First-principles data

With GW (G0W0@r²SCAN), we obtain for CdCl2-type nickel iodide a calculated band gap of 2.2 eV. In the lab, it shows an optical gap of 1.25 eV (charge-transfer gap).